HSE06 + spin-orbit coupling gives electrons in BaZrO3 (Imma) a largest ratio of power factor to scattering time at room temperature of 12 ×10¹⁰ W/(m K² s), a largest ratio of power factor to scattering time at 600 K of 39 ×10¹⁰ W/(m K² s) and a largest ratio of power factor to scattering time at 900 K of 75 ×10¹⁰ W/(m K² s).
r2SCAN gives the (10-10) surface plane of InTi4N3 (indium titanium nitride) (No. 194) (remark: on (10−10), with the saddle 0.09 eV below the gas) an energy barrier for dissociating gaseous H2 on the surface (r²SCAN) of 0 eV.
r2SCAN+rVV10 shifted to the HSE06 gap gives YIn2GaS6 (C2/c) a direct absorption edge (α = 1 μm⁻¹) of 3.07 eV, a calculated offset of the absorption onset above the band gap of 0.32 eV, a direct absorption edge (α = 10 μm⁻¹) of 3.46 eV, an absorption coefficient at 589 nm from direct transitions of 0.00 per μm and a photovoltaic efficiency limit of a 0.5 μm film from direct optical transitions of 4.8 %.
r2SCAN+U predicts that LaV(PO4)2 (No. 5) has a first moment of the normalized lanthanum partial phonon density of states of 116 cm^-1, a first moment of the normalized vanadium partial phonon density of states of 304 cm^-1, a first moment of the normalized phosphorus partial phonon density of states of 641 cm^-1 and a first moment of the normalized oxygen partial phonon density of states of 507 cm^-1.
r2SCAN+SOC gives the (10-11) surface plane of intermetallic Au4Zn (No. 166) (10.0 Å thick layer) (remark: doubtful: it includes the strain energy of another functional's geometry) an E_surf of 0.93 J/m2.
r2SCAN predicts that intermetallic Rh2In3 (No. 164) has a small-sphere absorption in water over the 400–700 nm range of 24 μm²/μm³ and a small-sphere absorption in water over the 700–1350 nm range of 7.6 μm²/μm³.
RPA@r2SCAN predicts that intermetallic Au3Ga2 (No. 164) has an E_form of -0.09 eV per atom.
r2SCAN gives high-temperature cubic KClO4 a convex hull distance ΔE_hull of 86 meV per atom, a crystal binding energy relative to isolated atoms of 2.93 eV per atom and a density ρ of 2.22 g/cm³. As measured, KClO4 (F-43m) has a density of 2.177 g/cm³ (cubic, 613 K, X-ray density, X-ray powder diffraction).